{"compound": "Ba2CuLa4O10Pt", "space_group": "Cmmm, no. 65", "method": "r²SCAN", "F_vib(50 K) [meV per atom]": 47, "F_vib(100 K) [meV per atom]": 44, "F_vib(200 K) [meV per atom]": 29, "F_vib(298 K) [meV per atom]": 5, "F_vib(600 K) [meV per atom]": -109, "F_vib(1000 K) [meV per atom]": -318}
{"compound": "Ca6ZrS8 (calcium zirconium sulfide)", "space_group": "Fm-3m, no. 225", "method": "r²SCAN", "F_vib(50 K) [meV per atom]": 38, "F_vib(100 K) [meV per atom]": 36, "F_vib(200 K) [meV per atom]": 22, "F_vib(298 K) [meV per atom]": -3, "F_vib(600 K) [meV per atom]": -119, "F_vib(1000 K) [meV per atom]": -332}
{"compound": "ordered In0.125Ga0.875N", "space_group": "Cm, no. 8", "method": "r²SCAN", "F_vib(50 K) [meV per atom]": 76, "F_vib(100 K) [meV per atom]": 75, "F_vib(200 K) [meV per atom]": 67, "F_vib(298 K) [meV per atom]": 53, "F_vib(600 K) [meV per atom]": -24, "F_vib(1000 K) [meV per atom]": -180}
{"compound": "V3N2", "space_group": "R-3c", "method": "r²SCAN", "F_vib(50 K) [meV per atom]": 73, "F_vib(100 K) [meV per atom]": 72, "F_vib(200 K) [meV per atom]": 66, "F_vib(298 K) [meV per atom]": 53, "F_vib(600 K) [meV per atom]": -21, "F_vib(1000 K) [meV per atom]": -174}
{"compound": "Cu2GeMnS2Te2", "space_group": "C2, no. 5", "method": "r²SCAN", "F_vib(50 K) [meV per atom]": 29, "F_vib(100 K) [meV per atom]": 25, "F_vib(200 K) [meV per atom]": 3, "F_vib(298 K) [meV per atom]": -30, "F_vib(600 K) [meV per atom]": -172, "F_vib(1000 K) [meV per atom]": -420}
{"compound": "Hf2Hg", "space_group": "I4/mmm", "method": "r²SCAN", "F_vib(50 K) [meV per atom]": 17, "F_vib(100 K) [meV per atom]": 9, "F_vib(200 K) [meV per atom]": -21, "F_vib(298 K) [meV per atom]": -63, "F_vib(600 K) [meV per atom]": -237, "F_vib(1000 K) [meV per atom]": -527}
{"compound": "Sr3VN3 (strontium vanadium nitride)", "space_group": "Cmcm, no. 63", "method": "r²SCAN", "F_vib(50 K) [meV per atom]": 50, "F_vib(100 K) [meV per atom]": 48, "F_vib(200 K) [meV per atom]": 33, "F_vib(298 K) [meV per atom]": 10, "F_vib(600 K) [meV per atom]": -100, "F_vib(1000 K) [meV per atom]": -304}
{"compound": "Ag3F8", "space_group": "P21/c", "method": "r²SCAN", "F_vib(50 K) [meV per atom]": 47, "F_vib(100 K) [meV per atom]": 44, "F_vib(200 K) [meV per atom]": 29, "F_vib(298 K) [meV per atom]": 4, "F_vib(600 K) [meV per atom]": -110, "F_vib(1000 K) [meV per atom]": -319}
{"compound": "AsLaSeZn", "space_group": "R-3m, no. 166", "method": "r2SCAN+rVV10", "F_vib(50 K) [meV per atom]": 23, "F_vib(100 K) [meV per atom]": 17, "F_vib(200 K) [meV per atom]": -8, "F_vib(298 K) [meV per atom]": -44, "F_vib(600 K) [meV per atom]": -199, "F_vib(1000 K) [meV per atom]": -465}
{"compound": "Sm-Cd-Ga compound SmCdGa", "space_group": "P-62m, no. 189", "method": "r²SCAN", "F_vib(50 K) [meV per atom]": 20, "F_vib(100 K) [meV per atom]": 14, "F_vib(200 K) [meV per atom]": -12, "F_vib(298 K) [meV per atom]": -50, "F_vib(600 K) [meV per atom]": -210, "F_vib(1000 K) [meV per atom]": -483}
{"compound": "brannerite-type magnesium metavanadate", "space_group": "C2/m, no. 12", "method": "r2SCAN+rVV10", "F_vib(50 K) [meV per atom]": 79, "F_vib(100 K) [meV per atom]": 78, "F_vib(200 K) [meV per atom]": 70, "F_vib(298 K) [meV per atom]": 55, "F_vib(600 K) [meV per atom]": -24, "F_vib(1000 K) [meV per atom]": -182}
{"compound": "CdZnTe2", "space_group": "Cm", "method": "r2SCAN+rVV10", "F_vib(50 K) [meV per atom]": 19, "F_vib(100 K) [meV per atom]": 12, "F_vib(200 K) [meV per atom]": -17, "F_vib(298 K) [meV per atom]": -58, "F_vib(600 K) [meV per atom]": -227, "F_vib(1000 K) [meV per atom]": -511}